Computed values

According to SevenNet-0 (machine-learned potential), Au₂AgSn₂ in I4₁/amd, tetragonal has a volume of the conventional unit cell of 467.7 Å³ and a number of atoms in the cell of 20.
At the r2SCAN+rVV10 level, CsNaNi2F6 in Amm2 shows a unit cell volume of 261.2 Å³ and a number of atoms in the cell of 20.
At the AM05 level, zinc-blende GaSb in F-43m shows a cell volume V (8 atoms) of 233.5 Å³.
At the rVV10 level, Pt₃SO₅ in R3, rhombohedral shows a cell volume (hexagonal axes) of 359.3 Å³, a number of atoms in the cell of 27 and a volume per atom of 13.31 Å³.